{"formula": "amorphous Si40N40O20", "case": "oxygen self-interstitial, mean of the individual site values", "xc": "HSE06 hybrid DFT", "remark": "this method failed its lab check in oxides; a learned potential made the glass; only 1 of 6 sites gave a value", "Anderson effective correlation energy U for the 0 charge state [eV]": 2.38}
{"formula": "amorphous Si36.36O45.45N18.18", "case": "substitutional tellurium on the silicon site, mean of the individual site values", "xc": "HSE06 hybrid DFT", "remark": "this method failed its lab check in oxides; a learned potential made the glass; HSE06 spreads holes too much in silica; only 3 of 6 sites gave a value", "Anderson effective correlation energy U for the +1 charge state [eV]": 0.81, "Anderson effective correlation energy U for the 0 charge state [eV]": 3.65}
{"formula": "amorphous Ta2O5", "case": "W on Ta's site, mean over sites", "xc": "HSE06 hybrid DFT", "remark": "this method failed its lab check; a learned potential made the glass", "Anderson effective correlation energy U for the 0 charge state [eV]": 0.54, "Anderson effective correlation energy U for the -1 charge state [eV]": 0.50}